compound, symmetry, method, remark, result
ZrMoS4, R3m, optB88-vdW, -, formation energy -1.27 eV per atom
53HfO2-47TiO2 glass (mol%), -, r²SCAN+rVV10, a learned potential made the glass, mean Z*_Hf 5.27 e; mean Z*_O -2.55 e; mean Z*_Ti 4.94 e
monoclinic Sc2GeTe4, C2/m, r2SCAN, -, formation energy -0.99 eV per atom
Li2Tl3NpS6, C2/m, r²SCAN shifted to the HSE06 gap, -, refractive index for 589 nm light polarised parallel to the a-axis 3.42; RI at 589 nm (along b) 3.51; refractive index at 589 nm normal to the ab plane 4.11
tetragonal Ba2SrNBi, P4/mmm, PBEsol, -, softest optical mode frequency at q = 0 (negative if unstable) -65.28 1/cm
monoclinic Tl2Pb3PaSe6, C2/m, r²SCAN+rVV10, -, Vzz at the Tl nucleus 2.33 ×10²¹ V/m²; quadrupole asymmetry parameter for thallium 0.66
hexagonal Sc3Pd2PtGa3, P-62m, r2SCAN, -, reflectance trough wavelength 440 nm; reflectance at the dip 44 %
hexagonal CeYH2Cl4, P-6m2, r²SCAN+rVV10 shifted to the HSE06 gap, -, long-wavelength refractive index 1.81; high-frequency relative permittivity 3.27; 589 nm refractive index 1.83; Δn (long-wavelength limit) 0.108; birefringence Δn at 589 nm 0.118; Abbe number 48
ZrNbSe2, P-6m2, r2SCAN, -, density 7.50 g/cm^3; energy relative to competing phases 155 meV per atom; E_coh 5.37 eV per atom; density of states at the Fermi level 0.59 per eV per atom
orthorhombic CoMoTeO6, P2_12_12, r²SCAN+U+rVV10 and HSE06, signs depend on the cell's orientation, piezoelectric modulus d14 1.7 pC/N; piezoelectric modulus d25 5.0 pC/N; piezoelectric modulus d36 1.3 pC/N
(001)-oriented monoclinic RbLa(SeO3)2 surface, C2/c, r²SCAN+rVV10, -, surface ionization potential 6.77 eV
(041)-oriented orthorhombic Ca3Au2Bi2 surface, Cmmm, r²SCAN+rVV10, -, surface energy σ 0.82 J/m2